Simulation summary

Sb₂S₃ [Pmn2₁] / rVV10 / wavenumber of the lowest-lying optical phonon at the Brillouin zone centre (negative if imaginary) 25.43 cm⁻¹